First-principles data

Formula & Symmetry & Functional & Remark & Result \\
\hline
triclinic Sc$_{12}$Se$_{24}$Sr$_{5}$Te & No. 1 & HSEsol & - & total spin moment 0.00 μB per formula unit \\
monoclinic Ge$_{4}$Li$_{8}$Mn$_{3}$O$_{15}$ & No. 8 & r2SCAN+U & the magnetic order is undecided & magnetic moment 5.00 μB per formula unit \\
tetragonal CaO$_{4}$Ru & No. 88 & mTASK & - & total moment μ$_{tot}$ 0.00 μB per formula unit \\
hexagonal BaGaSi & No. 187 & r2SCAN & - & total magnetic moment 0.00 μB/formula unit \\
monoclinic Hf$_{2}$S$_{2}$Se$_{4}$V & No. 12 & LDA & another spin order may be lower & magnetic moment per formula unit 1.1 μB \\
tetragonal Sb$_{2}$Sn$_{2}$Zn & No. 141 & HSE06+D3 & - & total magnetic moment per formula unit 0.00 μB \\
hexagonal MnCoGe & P63/mmc & LDA & - & magnetic moment 3.10 μB/formula unit \\
triclinic Ba$_{4}$O$_{9}$Pt$_{3}$ & No. 1 & r2SCAN0 & - & total magnetic moment per formula unit 0.00 μ_B \\
monoclinic GaIn$_{3}$S$_{3}$Se & No. 11 & r2SCAN+rVV10 & - & magnetic moment per formula unit 0.00 μB \\
cubic CuScSn & No. 216 & r2SCAN & - & magnetic moment per formula unit 0.00 μB \\
tetragonal Cl$_{5}$NiTl$_{2}$ & No. 107 & mTASK & another spin order may be lower & magnetic moment per formula unit 1.00 μB \\
orthorhombic FeZn$_{2}$ & No. 63 & PBEsol & - & net moment 2.17 μB/formula unit \\